First-principles data

r2SCAN+rVV10 run on RhSeBr [No. 12] finished: effective mass of electrons in the layer plane = 0.38 m0, m*_DOS (electrons) = 0.78 m0, N_c at room temperature = 1.7e+19 cm^-3, energy of the next conduction band above the lowest one = 0.40 eV, m_h = 1.4 m0, in-plane hole effective mass = 1.4 m0
DFT-r2SCAN run on ZrCu2Zn9 [P6/mmm] finished: unscreened Drude plasma energy = 5.64 eV, smallest eigenvalue of the unscreened plasma frequency tensor = 4.65 eV, lowest plasmon energy ħω_pl = 13.16 eV, plasmonic FOM (−Re ε/Im ε) at 633 nm = 0.07, absorptance averaged over the solar spectrum in the opaque limit = 32 %, luminous transmittance T_lum for a 10 nm thin film = 12 %
r2SCAN+DMFT at 600 K with a fixed double counting, paramagnetic run on Zr6MnRu3Ga2O2 [R-3m], double counting: fixed, bands: r2scan, kelvin: 600 finished: DMFT spectral gap in the paramagnetic state = 0.0 eV, DFT+DMFT mass enhancement factor = 1.49, linear specific-heat coefficient γ (DMFT, per f.u.) = 42.6 mJ/(mol K²), largest dynamically screened local magnetic moment along a single axis in the paramagnetic phase (DMFT) = 1.17 Bohr magnetons, maximum root-mean-square z component of the instantaneous local moment in DMFT = 2.35 Bohr magnetons
DFT-r2SCAN run on alpha-niobium dioxide, nitrogen interstitial finished: lattice volume expansion due to a single nitrogen interstitial = -3.6 Å^3, change in total magnetization of the cell upon insertion of one N atom = 1 Bohr magnetons
DFT-HSE06 run on silicon-I, phosphorus at a substitutional site finished: total magnetic moment in charge state +1 = 0 Bohr magnetons
DFT (LDA) run on ZrTiAs [No. 139], at a pressure of 5 GPa finished: volume = 16.3 Å^3/atom
DFT-r2SCAN run on TaMn2 [P63/mmc], (10-10) surface, ending in Mn over 2 Ta finished: mean in-plane tensile surface stress = -0.2 N/m
r2SCAN+U run on WO(PO4) [C2/c] finished: ΔE_hull = 15 meV per atom, ρ = 5.67 g/cm3
r2SCAN+rVV10 run on Ni₄Cu₃Al [No. 25], neutral antisite nickel on the aluminum sublattice, 32 atoms/cell finished: density of states within about 0.4 eV of the Fermi energy = 0.866 states/eV per atom
r2SCAN+U run on Sr₃Fe₂RhO₉ [No. 164] finished: shortest Fe–O bond length = 1.91 Å, shortest Rh–O bond length = 1.92 Å, shortest Sr–O bond length = 2.77 Å
DFT-r2SCAN run on LiHgZn2F8 [Cmmm] finished: V_zz(Li) = -0.039 ×10²¹ V/m², magnitude of the Li quadrupole coupling constant = 0.038 MHz, highest-frequency Li NQR line = 0.020 MHz, V_zz(Zn) = 4.58 ×10²¹ V/m², asymmetry parameter of the electric field gradient at Zn = 0.79
DFT-r2SCAN run on Mg₃CaO₄ [No. 47] finished: Voigt–Reuss–Hill shear modulus = 111.0 GPa, Young's modulus E in the Hill approximation = 267.4 GPa, Poisson's ratio (Hill) = 0.204, polycrystalline longitudinal sound velocity = 9.243 km s⁻¹, polycrystalline transverse sound velocity = 5.634 km s⁻¹
DFT-r2SCAN run on Tutton salt Tl₂Mg(SeO₄)₂·6H₂O finished: one-dimensional rms displacement of Tl atoms at 0 K = 0.049 Å, one-dimensional rms displacement of Mg atoms at 0 K = 0.059 Å, one-dimensional rms displacement of H atoms at 0 K = 0.138 Å, one-dimensional rms displacement of Se atoms at 0 K = 0.046 Å, one-dimensional rms displacement of O atoms at 0 K = 0.076 Å
r2SCAN with HSE06 band edges run on Mg₄ZrN₄ [No. 2], cobalt atom occupying a zirconium lattice site, at the allowed chemical potentials that minimize its formation energy finished: energy of formation for net charge 0 with the electron chemical potential at the VBM = 2.06 eV, energy of formation for net charge -1 with the electron chemical potential at the VBM = 3.70 eV, energy of formation for net charge -2 with the electron chemical potential at the VBM = 6.33 eV
DFT (LDA) run on SnSeTe [No. 164], biaxially strained by +3% in the (0001) plane (remark: doubtful: it relaxed to a cell whose proportions differ from the given one's by over 8%; without LO-TO splitting) finished: highest-frequency Γ mode without LO–TO splitting = 174 cm^-1
r2SCAN+rVV10 run on Sb₂SeS₂ [No. 166], (0001)-oriented surface, S termination above Sb, from the bulk band edges finished: surface IP = 5.77 eV
DFT-r2SCAN run on MoFe4Rh [F-43m] finished: incompressibility = 192 GPa
DFT-r2SCAN run on Ti₂Pd₉Al [No. 123] finished: hyperbolic window width = 0.00 eV, mean interband ε″ (800–2500 nm) = 34
DFT-r2SCAN run on Ba₄PaRu₃O₁₂ [No. 8] finished: ΔE to next VB (same spin) = 0.00 eV
DFT-HSE06 run on Nb₃Ni₂ [No. 139] finished: density of states within about 0.2 eV of the Fermi energy = 0.654 states/eV per atom
DFT-r2SCAN run on Sc4N3 [C2/m] finished: decomposition energy (negative if stable) = 11 meV per atom
DFT-r2SCAN run on FeIrAs₄ [No. 10] finished: C46 = -8.4 GPa
DFT-r2SCAN run on Sr₂HfSnO₆ [No. 14] finished: one-dimensional rms displacement of Sr atoms at 298 K = 0.084 Å, one-dimensional rms displacement of Hf atoms at 298 K = 0.054 Å, one-dimensional rms displacement of Sn atoms at 298 K = 0.052 Å, one-dimensional rms displacement of O atoms at 298 K = 0.086 Å
DFT-r2SCAN run on Hf4Co2IrCu [R-3m] finished: density of states at the Fermi level = 0.37 per eV per atom
r2SCAN+SOC run on CaNb₂F₁₂ [No. 5] finished: valence-band spin splitting = 5 meV, CB spin splitting = 0.00 meV
r2SCAN+rVV10 with HSE06 band edges run on SrLaAgSe₂S [No. 63] finished: p-type pinning energy E_pin(p) − E_VBM = 0.76 eV, n-type doping limit (E_CBM − E_F) = 0.98 eV
r2SCAN with HSE06 band edges run on Ca₂TiSnSi₂O₁₀ [No. 2], aluminum atom occupying a tin lattice site finished: E(1+/0) - E_VBM = 0.87 eV, donor ionization energy (1+/0) = 4.18 eV, acceptor ionization energy (0/1−) = 1.40 eV, E_CBM - E(0/1−) = 3.65 eV
DFT-r2SCAN run on Sr3Pd2Ag4 [C2/m] finished: C44 = 18.4 GPa, C55 = 19.2 GPa, C66 = 18.2 GPa, C15 = -10.7 GPa, C25 = -17.2 GPa, C35 = -12.5 GPa
SevenNet-l3i5 (machine-learned potential) run on Cd2Hg2SeS2Te [Pm], +1% uniaxial strain along [010] finished: lowest zone-centre optic mode frequency (negative when imaginary) = 18.49 cm^-1
r2SCAN+rVV10 run on Y6Rh2AuTe3 [C2/m] finished: incompressibility = 69 GPa
DFT-r2SCAN run on BiScGeO₅ [No. 15] (remark: has imaginary modes; without LO-TO splitting) finished: highest-frequency Γ mode without LO–TO splitting = 800 cm^-1
r2SCAN with HSE06 band edges run on Pd₂Si on InP(100) (remark: this method failed a lab check: a barrier's change between two contacts on one III–V crystal; this method failed a lab check: a barrier's change between two nitrides or other such compounds on Si or Ge) finished: n-SBH = 0.35 eV, p-SBH = 0.99 eV